With r2SCAN, we obtain for YScZn2 in P4/mmm a formation energy of -0.36 eV per atom.
Calculations on ZrAuCuSn in F-43m with MACE-MPA-0 (machine-learned potential) yield a formation energy of -0.22 eV per atom.
With MS-B86bl, we obtain for hexagonal TaBe2 in P6/mmm a formation energy of -0.18 eV per atom.
Calculations on tetragonal VCuAu2Te4 in P-42m with r2SCAN yield a formation energy of -0.24 eV per atom.
With r2SCAN, we obtain for orthorhombic NaCa4B3O9 in Ama2 a formation energy of -3.01 eV per atom.
Calculations on CaCuScSe3 in P21/m with r2SCAN yield a formation energy of -1.64 eV per atom.
Calculations on orthorhombic In3RhLa6 in Pnnm with r2SCAN yield a formation energy of -0.54 eV per atom.
Calculations on tetragonal Ga4NPAs2 in P-42m with mBEEF yield a formation energy of -0.28 eV per atom.
With r2SCAN, we obtain for cubic AlPdCoMn in F-43m a formation energy of -0.54 eV per atom.
With r2SCAN, we obtain for tetragonal RuMo2Ti2 in I4/mmm a formation energy of -0.45 eV per atom.
Calculations on orthorhombic Na6O2ClBr in Cmmm with LAK (remark: doubtful: it includes the strain energy of another functional's geometry) yield a formation energy of -1.69 eV per atom.
With r2SCAN, we obtain for skutterudite Ir2Sn3S3 a formation energy of -0.56 eV per atom.